DFT results

InSb2Te4, 2D slab
functional: DFT-PBEsol
E_vac − E_F: 4.59 eV

VHf2S4Te2, 2D slab
functional: DFT-r2SCAN
E_vac − E_F: 5.77 eV

SnBeSb2 (I-42d), (110)-oriented surface, 14.9 Å film
functional: DFT-PBEsol
remark: doubtful
E_vac − E_F: 4.50 eV

Mg2Au2Ag3 (C2/m), (100) surface, 4.4 Å film
functional: DFT-PBEsol
E_vac − E_F: 3.76 eV

AlCu2Pt (F-43m), (110)-oriented surface, 4.2 Å film
functional: SOGGA
E_vac − E_F: 4.75 eV

BiRhLi2 (F-43m), (110)-oriented surface
functional: r2SCAN+rVV10
E_vac − E_F: 3.92 eV

Ru2Sn3 (P-4c2), (102) surface, ending in Sn over Sn and Sn
functional: DFT-r2SCAN
E_vac − E_F: 4.42 eV

Ga3CoZr2, (10-10)-cut slab, about 9 Å thick (on the ordered crystal's own axes), with Al for the outermost Ga
functional: DFT (LDA)
E_vac − E_F: 3.98 eV

Sc3HfC2S2 (P3m1), (11-20) surface, 5.1 Å film
functional: DFT-PBEsol
E_vac − E_F: 3.26 eV

Ga2ZrSi (Cmcm), (041)-oriented surface
functional: DFT-r2SCAN
E_vac − E_F: 4.28 eV

kappa-CoMo4Hf9, (0001)-oriented surface, no spin
functional: DFT-r2SCAN
E_vac − E_F: 3.18 eV

Os2TiAl (Fm-3m), (221) surface
functional: DFT-PBEsol
E_vac − E_F: 4.51 eV